TlHg2AlBr4 (P1) was studied in r2SCAN+rVV10, where its volume of the unit cell (Z = 1) equals 256.6 Å³ and its volume per atom equals 32.07 Å³.
Within MACE-MPA-0 (machine-learned potential), Ag2CdGeSTe3 (Cm) is found to have a volume of the unit cell of 492.0 Å³ and a number of atoms in the cell of 16.
Cd3Hg3SSe5 (Cm, monoclinic) was studied in HSE06, where its volume of the unit cell (24 atoms) equals 688.9 Å³.
BaCl4H2 (Fddd, orthorhombic) was studied in r2SCAN+rVV10, where its volume of the unit cell equals 1386 Å³ and its number of formula units Z equals 8.
MgSb2Zn2 (C2/m, monoclinic) was studied in PBEsol, where its volume of the unit cell (Z = 2) equals 229.7 Å³ and its volume per atom equals 22.97 Å³.
cubic zirconium(IV) oxide was studied in PET-OMat-S (machine-learned potential), where its volume of the unit cell equals 134.0 Å³ and its number of formula units Z equals 4.
Within PBEsol, As2CsNa4Rb (Pmm2, orthorhombic) is found to have a volume of the unit cell (8 atoms) of 258.6 Å³.
Within r²SCAN, NiRhSc4 (I422, tetragonal) is found to have a volume of the unit cell (12 atoms) of 233.8 Å³.
Within LDA, chalcopyrite zinc germanium diarsenide is found to have a volume of the unit cell (Z = 4) of 347.5 Å³ and a volume per atom of 21.72 Å³.
YHfFe2CGe2 (Cm) was studied in SG4, where its volume of the unit cell equals 203.8 Å³ and its number of atoms in the cell equals 14.
Be6Fe6Hf (Immm, orthorhombic) was studied in r²SCAN, where its volume of the unit cell (Z = 2) equals 272.5 Å³ and its volume per atom equals 10.48 Å³.
orthorhombic palladium monosilicide was studied in PBEsol, where its volume of the unit cell (8 atoms) equals 116.3 Å³.
Fe4Ga6GdNi2 (Immm, orthorhombic) was studied in r²SCAN, where its volume of the unit cell (26 atoms) equals 370.5 Å³.
Ag6CaSn2 (P4/mmm, tetragonal) was studied in WC, where its volume of the unit cell (9 atoms) equals 190.1 Å³.
Al5Rh3 (P-6m2, hexagonal) was studied in optB86b-vdW, where its volume of the unit cell equals 118.0 Å³ and its number of atoms in the cell equals 8.
O6Sr2TiZr (I4/m, tetragonal) was studied in MACE-MPA-0 (machine-learned potential), where its volume of the unit cell equals 266.3 Å³ and its number of atoms in the cell equals 20.
AuPd5Sn3 (P6_3/mcm, hexagonal) was studied in r²SCAN, where its volume of the unit cell equals 308.9 Å³ and its number of formula units Z equals 2.
Al2BiP (Pmc2_1, orthorhombic) was studied in PBEsol, where its volume of the unit cell (8 atoms) equals 203.9 Å³.
Within r2SCAN+rVV10, C4KTl (Cmmm, orthorhombic) is found to have a volume of the unit cell of 439.9 Å³ and a number of atoms in the cell of 24.
BaBiF6 (C2/m) was studied in LDA, where its volume of the unit cell equals 238.5 Å³ and its number of atoms in the cell equals 16.
Within rev-vdW-DF2, BAs (boron monoarsenide) (P6_3/mmc, hexagonal) is found to have a volume of the unit cell of 72.84 Å³, a number of formula units Z of 2 and a volume per atom of 18.21 Å³.
BrCa3Cl2P (P4/mmm, tetragonal) was studied in LAK, where its volume of the unit cell equals 192.0 Å³ and its number of formula units Z equals 1.
Ca4NiCu3 (Pmm2) was studied in r²SCAN, where its volume of the unit cell equals 184.3 Å³ and its number of formula units Z equals 1.
Within AM05, MgZn2O3 (Cmc21) is found to have a volume of the unit cell of 286.9 Å³ and a number of formula units Z of 4.
Within r²SCAN, ordered In0.25Al0.75N (Cm, monoclinic) is found to have a volume of the unit cell (32 atoms) of 370.4 Å³ and a volume per atom of 11.57 Å³.
Within PBE, PdRuGe (F-43m) is found to have a volume of the unit cell (Z = 4) of 197.6 Å³.
Within r²SCAN, AuRbSSe (Pmc2_1, orthorhombic) is found to have a volume of the unit cell of 227.1 Å³ and a number of formula units Z of 2.
Within PBEsol, AlF6Fr2Tl (Fm-3m, cubic) is found to have a volume of the unit cell of 750.7 Å³ and a number of formula units Z of 4.
Pb2MnO4 (P-421c) was studied in rev-vdW-DF2, where its volume of the unit cell equals 854.0 Å³ and its number of formula units Z equals 8.
Within PET-OMat-S (machine-learned potential), CsNa2Sb (Fm-3m, cubic) is found to have a volume of the unit cell of 540.6 Å³ and a number of atoms in the cell of 16.
Within PBEsol, WVN2 (P4/mmm) is found to have a volume of the unit cell of 37.42 Å³ and a number of formula units Z of 1.
LaLi2O6Ru (Fm-3m, cubic) was studied in r²SCAN, where its volume of the unit cell (40 atoms) equals 591.2 Å³.